Tl2CdGeTe4 (space group I-42m, No. 121)
functional: HSE06 with spin–orbit coupling
intrinsic S_aa(300 K): 61 μV K⁻¹
intrinsic S_aa(600 K): -7 μV K⁻¹
intrinsic S_aa(900 K): -35 μV K⁻¹
intrinsic Seebeck coefficient along the c axis at 300 K: -882 μV K⁻¹
intrinsic Seebeck coefficient along the c axis at 600 K: -479 μV K⁻¹
intrinsic Seebeck coefficient along the c axis at 900 K: -322 μV K⁻¹

MgHfN2 (space group I41/amd, No. 141)
functional: r2SCAN with spin–orbit coupling
intrinsic Seebeck coefficient at 600 K: -420 μV K⁻¹
intrinsic Seebeck coefficient at 900 K: -298 μV K⁻¹

Cs2PSe5 (space group P-1, No. 2)
functional: r2SCAN with spin–orbit coupling
intrinsic Seebeck coefficient along the direction of highest electrical conductivity at 900 K: -920 μV K⁻¹
thermoelectric power of the undoped crystal along its least conducting principal axis at 900 K: 295 μV K⁻¹

ordered GeTe0.75Se0.25 (space group R3m, No. 160)
functional: HSE06 with spin–orbit coupling
intrinsic S_aa(300 K): 476 μV K⁻¹
intrinsic S_aa(600 K): 260 μV K⁻¹
intrinsic S_aa(900 K): 193 μV K⁻¹
intrinsic Seebeck coefficient along the c axis at 300 K: -186 μV K⁻¹
intrinsic Seebeck coefficient along the c axis at 600 K: -53 μV K⁻¹
intrinsic Seebeck coefficient along the c axis at 900 K: -16 μV K⁻¹

Ba6Ge2NF (space group P21/c)
functional: r2SCAN with spin–orbit coupling
remark: The undoped crystal's own electrons and holes change the coefficient by 10 μV/K or more up to 10¹⁸ per cm³ at 600 K and up to 10¹⁹ at 900 K, and the second set's often at heavier doping and lower temperature too. Those values hang on the gap, and on giving electrons and holes the same relaxation time. r2SCAN usually makes a gap too narrow. HSE06 gives these bands a gap of 0.78 eV
intrinsic Seebeck coefficient at 300 K: -140 μV K⁻¹
intrinsic Seebeck coefficient at 600 K: -40 μV K⁻¹
intrinsic Seebeck coefficient at 900 K: -20 μV K⁻¹

CaYCuS3 (space group Cmcm, No. 63)
functional: r2SCAN with spin–orbit coupling
intrinsic Seebeck coefficient at 900 K: -378 μV K⁻¹

Cd4TeSeS2 (space group I-42m, No. 121)
functional: HSE06 with spin–orbit coupling
intrinsic Seebeck coefficient at 900 K: -582 μV K⁻¹

Pb2O3 (lead sesquioxide) (space group P21/c, No. 14)
functional: r2SCAN with spin–orbit coupling
remark: The undoped crystal's own electrons and holes change the coefficient by 10 μV/K or more up to 10¹⁸ per cm³ at 900 K, and the second set's often at heavier doping and lower temperature too. Those values hang on the gap, and on giving electrons and holes the same relaxation time. r2SCAN usually makes a gap too narrow. HSE06 gives these bands a gap of 1.97 eV
intrinsic Seebeck coefficient at 900 K: -392 μV K⁻¹